r2SCAN+rVV10 predicts that zinc-blende ZnSe has a conventional cell volume (Z = 4) of 179.4 Å³ and a volume per atom of 22.43 Å³. MS2 predicts that thio-LISICON Li4GeS4 has a conventional cell volume (36 atoms) of 659.5 Å³ and a volume per atom of 18.32 Å³. r2SCAN predicts that Ag2GaBTe4 (space group I-4) has a conventional cell volume (Z = 2) of 439.3 Å³. PET-OMat-S (machine-learned potential) gives TaNb3Au8 intermetallic (space group Immm) a conventional cell volume of 419.3 Å³, a number of formula units Z of 2 and a volume per atom of 17.47 Å³. PBE gives KB5C (space group Pmc21) a conventional cell volume (Z = 2) of 141.4 Å³. r2SCAN gives Ti5Co4Pt (space group P4/mmm) a conventional cell volume (10 atoms) of 138.0 Å³. HSE06 predicts that lithium copper zirconium telluride (LiCu3ZrTe4) (space group P-43m) has a conventional cell volume (Z = 1) of 238.6 Å³. PET-OMAD-S (machine-learned potential) predicts that Na2ZnGeSeS3 (space group Cm) has a conventional cell volume (Z = 2) of 349.8 Å³. r2SCAN predicts that Ta6AgAu3 intermetallic (space group Amm2) has a conventional cell volume of 350.7 Å³ and a number of atoms in the cell of 20. HSE06 gives PbGaAlO4 (space group P4/nbm) a conventional cell volume (14 atoms) of 207.2 Å³. HSE06 predicts that Th2CN (space group R-3m) has a conventional cell volume (hexagonal axes, 12 atoms) of 217.9 Å³. r2SCAN predicts that In2SeS (space group P2/m) has a conventional cell volume of 210.1 Å³ and a number of formula units Z of 2. PET-MAD-S 1.6+D3(BJ) (machine-learned potential) predicts that AlInSi2S6 (space group Cm) has a conventional cell volume of 414.0 Å³, a number of atoms in the cell of 20 and a volume per atom of 20.70 Å³. r2SCAN gives cadmium indium sulfide (CdIn2S4) (space group I-42m) a conventional cell volume of 363.6 Å³ and a number of formula units Z of 2. HSE06 predicts that BaSr3AsBiO (space group I4mm) has a conventional cell volume (14 atoms) of 433.4 Å³. r2SCAN predicts that Cs3CuTi2O6 (space group P1) has a conventional cell volume (12 atoms) of 280.3 Å³.